Computed values

- ruthenium ditelluride (110) [Pa3̄] grown on hafnium triselenide (001) [P2₁/m]: r2SCAN+rVV10 work of separation 0.385 J/m^2, shortest nearest-neighbour distance across the interface 2.61 Å, interface dipole Δ -0.518 eV
- Ni₂Pd₄Cu₃In₃ (I4/mmm, No. 139): r²SCAN density 10.32 g/cm3, ΔE vs. competing phases 35 meV per atom, crystal binding energy relative to isolated atoms 4.02 eV/atom, D(EF) 0.29 per eV per atom
- LaPuO₂Te (I4mm, No. 107): r²SCAN ab-plane hole mass 9.3 m_0, mh* along c 6.3 m_0
- amorphous 43.8Al2O3·26.6ZrO2·12.5La2O3·17.2TiO2: r2SCAN+rVV10 (remark: a learned potential made the glass) clamped-ion relative permittivity 3.65, static dielectric constant ε0 14.3
- Ca₂ScRhO₆ (P2₁/c, No. 14): r²SCAN average atomic basin volume of calcium from Bader analysis 11.5 Å3, average atomic basin volume of scandium from Bader analysis 8.1 Å3, average atomic basin volume of rhodium from Bader analysis 10.0 Å3, average atomic basin volume of oxygen from Bader analysis 12.8 Å3
- BAl₃P₃As (P3m1, No. 156): r²SCAN mean atomic volume 19.0 Å^3/atom
- La₄CuAu₃ (Pmm2, No. 25): r²SCAN single-crystal elastic constant C44 26.4 GPa, single-crystal elastic constant C55 4.4 GPa, single-crystal elastic constant C66 26.3 GPa
- AlPO4 (I-4): derived from diffusion Monte Carlo on cohesion (with LDA's fixed nodes) and from the RPA on formation and cohesion (on r2SCAN's orbitals) RPA underestimate of E_coh 0.31 eV/atom
- LiUO2(AsO4)·4H2O (P4/n): r2SCAN shifted to the HSE06 gap + SOC refractive index n (λ → ∞) 1.61, electronic dielectric constant 2.59, real refractive index (589 nm) 1.62, long-wavelength birefringence 0.088, birefringence (λ = 589 nm) 0.087, Abbe value 53
- CrTiVSe₄ (Cm, No. 8): r²SCAN single-crystal elastic constant C44 50.3 GPa, single-crystal elastic constant C55 43.7 GPa, single-crystal elastic constant C66 47.3 GPa, single-crystal elastic constant C15 -10.7 GPa, single-crystal elastic constant C25 3.3 GPa, single-crystal elastic constant C35 9.0 GPa
- Y₃U₂O₁₀ (C2/m, No. 12): r²SCAN calculated smallest valence-to-conduction band separation at the same k-point 0.40 eV
- Ac3MgAlS7 (P63): r²SCAN closest Al–S contact distance 2.22 Å, closest Mg–S contact distance 2.61 Å, closest Ac–S contact distance 2.97 Å
- La4Si2Sb (I-42d): r²SCAN closest La–Si contact distance 3.05 Å, closest La–Sb contact distance 3.22 Å
- CdHfF₆ (Fm3̄m, No. 225), at 16 GPa: HSE calculated Eg 7.93 eV
- SrLa3MgAlO8 (Amm2): r²SCAN electron occupation of the 2p subshell per oxygen atom 5.0, occupied O 2p band center relative to the valence band maximum -1.69 eV
- SrSiP2 (I-42d), electrons: r2SCAN + SOC S at carrier concentration 1e+18 cm⁻³ and T = 300 K -451 uV/K, S at carrier concentration 1e+19 cm⁻³ and T = 300 K -267 uV/K, S at carrier concentration 1e+20 cm⁻³ and T = 300 K -170 uV/K, S at carrier concentration 1e+21 cm⁻³ and T = 300 K -84 uV/K
- NaSr₂CrO₄(SO₄)(OH) (P3₁21, No. 152): GGA-PBEsol ΔHf -2.16 eV/atom
- Mn6Ga2N (P4/mmm): r²SCAN B0 87 GPa
- MgCd₂S₂Se (I4̄m2, No. 119): r²SCAN lattice parameter a 4.177 Å, c lattice constant 17.55 Å, density 4.255 g/cm3, mean nearest-neighbour distance 2.522 Å, minimum first-shell distance around Mg 2.461 Å, longest Mg–neighbour distance in the first coordination sphere 2.461 Å
- CuIn₅S₄Se₄ (P4̄2m, No. 111), V_Se× defect, 28-atom cell, from the pure elements: SG4 (remark: doubtful: it includes the strain energy of another functional's geometry) formation energy E_f 1.77 eV
- YNiIr₂Si₂ (Imma, No. 74): r²SCAN absorptive part of the interband relative permittivity at 3 eV 12, absorptive part of the interband relative permittivity at 5 eV 9.3
- BaRaSe2 (P4/mmm), 1 + 1 superlattice: PBEsol+SOC ΔHf -1.98 eV/atom
- TiCuZn₆ (Amm2, No. 38): r²SCAN density of states at the Fermi level 0.35 per eV per atom
- MnMoF₆ (P1̄, No. 2): r2SCAN+U magnitude of e²qQ/h at the Mo site 8.52 MHz, highest ν_NQR(Mo) 2.56 MHz